Computed values

compound; space group; case; method; H adsorption energy (BEEF-vdW) [eV]; ΔE_CO* (BEEF-vdW) [eV]; ΔΔE_ads(H − CO) from DFT with BEEF-vdW [eV]
molybdenum nickel boride; No. 71; (112) surface; BEEF-vdW, on RPBE's structures; -0.64; -1.66; 1.02